Simulation summary

* Hf4O [Cmce]: r²SCAN resistivity times mean free path along worst axis 34.2 ×10⁻¹⁶ Ω m²
* HfZrTiNi3PdAs4 [Pm]: r²SCAN resistivity times mean free path along worst axis 289 ×10⁻¹⁶ Ω m²
* Sc3Ga2Ge3 [I4cm]: r²SCAN resistivity times mean free path along worst axis 26.1 ×10⁻¹⁶ Ω m²
* Ba2Cu6GaSi [R-3m]: r²SCAN resistivity times mean free path along worst axis 34.4 ×10⁻¹⁶ Ω m²
* Mg2PdIn5 [Cmcm]: r²SCAN resistivity times mean free path along worst axis 25.5 ×10⁻¹⁶ Ω m²
* GdPd2O4 [I41/a]: r²SCAN resistivity times mean free path along worst axis 337 ×10⁻¹⁶ Ω m²
* Zr2Ir3Al [P63/mmc]: r²SCAN resistivity times mean free path along worst axis 15.7 ×10⁻¹⁶ Ω m²
* VMoPd4 [Pmmm]: r²SCAN resistivity times mean free path along worst axis 26.3 ×10⁻¹⁶ Ω m²
* CaIrGe3 [I4mm]: r²SCAN resistivity times mean free path along worst axis 23.5 ×10⁻¹⁶ Ω m²
* CuSb2 [Pnnm]: r²SCAN resistivity times mean free path along worst axis 13.9 ×10⁻¹⁶ Ω m²
* TaZn [Cmme]: r²SCAN resistivity times mean free path along worst axis 28.1 ×10⁻¹⁶ Ω m²
* LaPtZnGa2 [Imm2]: r²SCAN resistivity times mean free path along worst axis 18.6 ×10⁻¹⁶ Ω m²